{"compound": "monoclinic barium bismuthate", "space_group": "C2/m", "system": "+3% uniaxial deformation along [001], cell otherwise fixed", "method": "DFT-r2SCAN", "strain energy [meV/atom]": 9.486, "longitudinal stress in uniaxial tension (+) or compression (−) [GPa]": 5.946}
{"compound": "LiRbS2Zn", "space_group": "C2/c", "system": "+3% (100) biaxial strain", "method": "DFT-PBEsol", "strain energy [meV/atom]": 6.982, "mean in-plane stress σ_∥ (positive = tensile) [GPa]": 1.665}
{"compound": "cadmium diarsenide", "space_group": "I4122", "system": "-1.6% (100) biaxial strain", "method": "DFT-PBEsol", "strain energy [meV/atom]": 2.097, "mean in-plane stress σ_∥ (positive = tensile) [GPa]": -0.820}
{"compound": "hexagonal GaInO3", "space_group": "P63/mmc", "system": "uniaxial strain ε = -1.5% along [11-20]", "method": "r²SCAN+D4", "strain energy [meV/atom]": 1.606, "longitudinal stress in uniaxial tension (+) or compression (−) [GPa]": -3.022}
{"compound": "AlB2GaN4", "space_group": "R3m", "system": "ε_biax = +1% in the (0001) plane, all other strains zero", "method": "LAK", "strain energy [meV/atom]": 2.363, "mean in-plane stress σ_∥ (positive = tensile) [GPa]": 5.681}
{"compound": "C6HfSi4Zr", "space_group": "Cm", "system": "ε_biax = +2% in the (001) plane, all other strains zero", "method": "DFT-PBEsol", "remark": "doubtful: two programs disagree under PBEsol", "strain energy [meV/atom]": 12.66}
{"compound": "strontium aluminate", "space_group": "C2", "system": "-0.75% (010) biaxial strain", "method": "rigid-ion Morse (force field)", "strain energy [meV/atom]": 0.528, "mean in-plane stress σ_∥ (positive = tensile) [GPa]": -0.837}
{"compound": "cubic diamond (carbon)", "system": "uniaxial strain ε = -0.5% along [110]", "method": "DFT-PBEsol", "strain energy [meV/atom]": 0.878, "longitudinal stress in uniaxial tension (+) or compression (−) [GPa]": -5.908}